Simulation summary

crystal; symmetry; system; method; result
Au-In-Sn compound AuInSn; R-3m; -; r2SCAN meta-GGA; lowest optical phonon frequency at Γ (imaginary shown as negative) 33.10 cm⁻¹
Pb5S4Te; R-3m; -; r2SCAN meta-GGA; lowest optical phonon frequency at Γ (imaginary shown as negative) 12.10 cm⁻¹
InGa4P2Sb3; R3m; under 4 GPa; DFT (PBEsol); lowest optical phonon frequency at Γ (imaginary shown as negative) 30.32 cm⁻¹
LiNi2IO6; R3; -; HSE06 hybrid DFT; lowest optical phonon frequency at Γ (imaginary shown as negative) 172.0 cm⁻¹
Ca4Bi6O13 (calcium bismuth oxide); Amm2; under 20 GPa; DFT (PBEsol); lowest optical phonon frequency at Γ (imaginary shown as negative) 57.48 cm⁻¹
Mg2NF; I4_1/amd; biaxial ε∥ = +1%, (110) plane; DFT (PBEsol); "lowest optical phonon frequency at Γ (imaginary shown as negative) 115.1 cm⁻¹; average lattice thermal conductivity at 300 K 13.85 W/m·K; lattice thermal conductivity perpendicular to the c axis at 300 K 15.70 W/m·K; lattice thermal conductivity in the c direction at 300 K 10.14 W/m·K; directionally averaged lattice thermal conductivity at 300 K without isotope scattering 14.10 W/m·K"
La2Co4AsP3; Amm2; -; DFT (PBEsol); lowest optical phonon frequency at Γ (imaginary shown as negative) 99.72 cm⁻¹
Ag2HOCl; P4mm; -; r²SCAN+D3(BJ); lowest optical phonon frequency at Γ (imaginary shown as negative) 25.40 cm⁻¹
Ti4PAsBiSb; P2/m; -; DFT (PBEsol); lowest optical phonon frequency at Γ (imaginary shown as negative) 61.02 cm⁻¹
carbon dioxide; Pnma; under 1 GPa; rVV10; lowest optical phonon frequency at Γ (imaginary shown as negative) 52.64 cm⁻¹
fergusonite lutetium niobate; -; biaxial ε∥ = -1%, (001) plane; r2SCAN meta-GGA; lowest optical phonon frequency at Γ (imaginary shown as negative) 116.4 cm⁻¹
AgCuBr6 (silver copper bromide); R-3; -; DFT (PBEsol); lowest optical phonon frequency at Γ (imaginary shown as negative) 33.82 cm⁻¹
CaLaSe2 (calcium lanthanum selenide); P4/mmm; -; DFT-LDA; lowest optical phonon frequency at Γ (imaginary shown as negative) 81.76 cm⁻¹
In3AlNP3; Cm; -; DFT (PBEsol); lowest optical phonon frequency at Γ (imaginary shown as negative) 53.30 cm⁻¹
HgSc4As4S; R3m; -; DFT (PBEsol); lowest optical phonon frequency at Γ (imaginary shown as negative) 11.58 cm⁻¹
C2ZnN2S2; P2_1/c; -; MACE-MPA-0+D3(BJ) (machine-learned potential); lowest optical phonon frequency at Γ (imaginary shown as negative) -58.99 cm⁻¹